First-principles data

LiMgB2H (R3m, #160); DFT-PBEsol; total spin moment 0.00 μB per formula unit
V2MoCo9 (P4/mmm); DFT (r2SCAN); total spin moment 4.64 μB per formula unit
NaLiSb2O6 (C2/m); hybrid DFT (HSE06); total spin moment 0.00 μB per formula unit
Ca2Mn2O5 (Pbam, #55); hybrid DFT (HSE06) (remark: not the ground state); total spin moment 8.00 μB per formula unit
orthorhombic GdAlO3; DFT (r2SCAN); total spin moment 0.00 μB per formula unit
PbSn3Nb4O12F4 (P2/c, #13); r²SCAN+rVV10; total spin moment 0.00 μB per formula unit
ZrTl3 (Pm-3m, #221); DFT (r2SCAN); total spin moment 0.00 μB per formula unit
NbRh8 (I4/mmm); r²SCAN+rVV10; total spin moment 0.00 μB per formula unit
K2InCoO4 (Cm, #8); r²SCAN+rVV10; total spin moment 0.00 μB per formula unit
CsAsO2 (Pbcm, #57); DFT (r2SCAN); total spin moment 0.00 μB per formula unit
CaLaAl3O7 (P2_1, #4); hybrid DFT (HSE06); total spin moment 0.00 μB per formula unit
Bi4Ti2SnO12 (R3, #146); DFT (r2SCAN); total spin moment 0.00 μB per formula unit
cubic RuTe2; DFT (r2SCAN); total spin moment 0.00 μB per formula unit
RbPtAs (P2_1/c, #14); DFT (r2SCAN); total spin moment 0.00 μB per formula unit
Zr4VCN4 (I4mm); DFT-PBEsol; total spin moment 0.31 μB per formula unit
MnRhGa (Pnma, #62); DFT (r2SCAN) (remark: not the ground state); total spin moment 3.76 μB per formula unit